At the r2SCAN+rVV10 level, C8H9N5O2S (P-1) shows a computed least direct gap of 3.81 eV. According to hybrid DFT (HSE06), AgZn2GaSe4 (Pm) has a computed least direct gap of 0.56 eV, a computed band gap with spin-orbit coupling of 0.53 eV and a computed least direct gap with spin-orbit coupling of 0.53 eV. At the r2SCAN+rVV10 level, C₆H₁₄Mo₂N₂O₈S₄Zn (No. 4) shows an electron density of states mass of 16 m_e, an effective density of conduction states at 300 K of 1.5e+21 per cm³, a distance to the next conduction band of 0.00 eV, a hole density of states mass of 21 m_e, an effective density of valence states at 300 K of 2.4e+21 per cm³ and a distance to the next valence band of 0.00 eV. According to DFT (r2SCAN), Ti₈PtSn₂ (No. 12) has a resistivity times mean free path along worst axis of 30.1 ×10⁻¹⁶ Ω m². At the HSE06 + spin-orbit coupling level, Sb₂Te₂S (No. 166) shows a undoped Seebeck coefficient (a, 300 K) of -105 μV/K, a undoped Seebeck coefficient (a, 600 K) of -84 μV/K, a undoped Seebeck coefficient (a, 900 K) of -61 μV/K, a undoped Seebeck coefficient (c, 300 K) of 116 μV/K, a undoped Seebeck coefficient (c, 600 K) of 140 μV/K and a undoped Seebeck coefficient (c, 900 K) of 183 μV/K. At the DFT (r2SCAN) level, Zn₂HfO₄ (No. 12) shows an elastic constant (C46) of 9.6 GPa. At the hybrid DFT (HSE06) level, a substitutionally disordered alloy of Ba₃Bi₀.₇₅Sb₀.₂₅N (No. 194) shows a gaps to the conduction edge at other points (near k = (0, 0, 0.21)) of 1.53 eV. According to revPBE, CdCl2 (R-3m) (remark: it relaxed far from the starting structure; without LO-TO splitting) has a highest zone-center phonon frequency of 199 cm⁻¹. At the DFT (r2SCAN) level, Y₆Pd₂Ag (No. 71) shows a colour CIELAB (L*) of 80, a colour CIELAB (a*) of -2, a colour CIELAB (b*) of 3 and a colour CIELAB (C*) of 3. According to DFT (r2SCAN), Ti5Ta2Mo5 (C2/m) has a volume of 16.4 Å³ per atom. According to DFT-PBEsol, CrPtS2 (R-3m) has a density of 8.964 g/cm³, a mean distance to the nearest neighbour of 2.255 Å, a lattice constant a of 2.995 Å, a lattice constant c of 22.26 Å and a mean distance from the Pt site to its 2 nearest neighbours of 2.253 Å. At the DFT-PBEsol level, BaScF₅ (No. 123) (remark: doubtful: two programs disagree under PBEsol) shows a static dielectric constant of 24.5.